Simulation summary

Calculations on ZrZn₃ intermetallic (P6₃/mmc, no. 194) with r2SCAN (remark: metallic, and in good metals electrons carry most of the heat) yield an electronic thermal conductivity by Wiedemann Franz at 300 K of 22 W/(m K), a bulk over shear modulus of 2.74, a longitudinal sound speed of 4.73 km/s, a transverse sound speed of 2.34 km/s, a mean sound speed of 2.63 km/s, a Debye temperature of 311 K and a minimum lattice thermal conductivity of 0.83 W/(m K).
With r2SCAN, we obtain for Zr6IrPd (I4/mmm) (remark: metallic, and in good metals electrons carry most of the heat) an electronic thermal conductivity by Wiedemann Franz at 300 K of 13 W/(m K), a bulk over shear modulus of 2.42, a longitudinal sound speed of 4.70 km/s, a transverse sound speed of 2.42 km/s, a mean sound speed of 2.71 km/s, a Debye temperature of 295 K and a minimum lattice thermal conductivity of 0.71 W/(m K).
With r2SCAN, we obtain for the titanium silicide Ti₃Si₂ (P4/mbm, no. 127) (remark: metallic, and in good metals electrons carry most of the heat) an electronic thermal conductivity by Wiedemann Franz at 300 K of 23 W/(m K), a bulk over shear modulus of 1.37, a longitudinal sound speed of 8.30 km/s, a transverse sound speed of 5.05 km/s, a mean sound speed of 5.58 km/s, a Debye temperature of 672 K and a minimum lattice thermal conductivity of 1.7 W/(m K).